1. monoclinic NbVSe6 (P21/m, No. 11): r2SCAN+D4 cell volume V 338.6 Å³, number of formula units Z 2
2. hexagonal Ti2CSb (P63/mmc, No. 194): SevenNet-0 (machine-learned potential) cell volume V 122.6 Å³, number of atoms in the cell 8